Calculated properties

Calculations on orthorhombic bismuth tungstate in Pca2_1 (structure relaxed at the r²SCAN level) with DD-r2SCANH with spin-orbit coupling yield a computed band gap of 3.73 eV.